Simulation summary

r2SCAN+rVV10 with HSE06 band edges gives Ni vacancy in Cs2Ni3S4 (P63/mmc) (in the growth that favours it most) (remark: further charges may be stable) a formation energy with Fermi level at valence band top (charge +2) of 0.35 eV, a formation energy with Fermi level at valence band top (charge -1) of 2.58 eV and a formation energy with Fermi level at valence band top (charge -2) of 4.54 eV. r²SCAN gives SrPtAl (P4/nmm) a unscreened plasma energy of free electrons of 5.04 eV, a least unscreened plasma energy over polarisations of 2.43 eV, a lowest plasmon of 12.06 eV, a plasmonic quality −ε1/ε2 at 633 nm of 0.07, a sunlight absorbed by an opaque piece of 36 % and a daylight through a 10 nm film of 30 %. r²SCAN predicts that BaNiSn₃ (I4mm) has a colour CIELAB (L*) of 80, a colour CIELAB (a*) of 2, a colour CIELAB (b*) of 1 and a colour CIELAB (C*) of 2. r²SCAN predicts that ZrAl3-type MnPd₃ has a lattice constant a of 3.917 Å, a lattice constant c of 15.60 Å, a density of 10.38 g/cm³, a mean distance to the nearest neighbour of 2.755 Å, a shortest distance from Mn to its first shell of neighbours of 2.751 Å and a longest distance from Mn to its first shell of neighbours of 2.777 Å. Experiment gives MnPd3 (I4/mmm) a = 3.87 Å (long-period Cu3Au-type superlattice, powder, neutron diffraction). r²SCAN gives TaAlSi (Fdd2) an electrons per atom (filled shells, Ta 5d) of 4.3, a band centre from the Fermi level (filled shells, Ta 5d) of -2.14 eV, an electrons per atom (filled shells, Al 3p) of 2.1, a band centre from the Fermi level (filled shells, Al 3p) of -3.81 eV, an electrons per atom (filled shells, Si 3p) of 2.8 and a band centre from the Fermi level (filled shells, Si 3p) of -3.46 eV. r²SCAN gives VTa₂ (P3̄m1) (lattice fixed to that of VMo₂) a density of states within about 0.2 eV of the Fermi level of 1.271 states/eV per atom, a mean Fermi velocity of 3.651 10⁵ m/s, a Drude plasma energy (mean over directions) of 7.252 eV, a Drude plasma energy (in the basal plane) of 6.985 eV, a Drude plasma energy (along c) of 7.759 eV and a resistivity times mean free path, ρλ (mean over directions) of 4.853 10⁻¹⁶ Ω m². r2SCAN+U gives Mg₃₀SnVO₃₂ (P4/mmm) a field gradient Vzz (Sn) of 0.22 ×10²¹ V/m², a field gradient's asymmetry (Sn) of 0.00, a field gradient Vzz (V) of 0.92 ×10²¹ V/m², a field gradient's asymmetry (V) of 0.00, a quadrupole coupling size (V) of 1.16 MHz and a highest NQR line (V) of 0.248 MHz. r2SCAN with HSE06 band edges predicts that nitrogen on the oxygen site (N_{O}) in SrCu₂O₂ (I4₁/amd) (remark: further charges may be stable) has a unpaired electrons (charge 0) of 1 and a unpaired electrons (charge -1) of 0.00.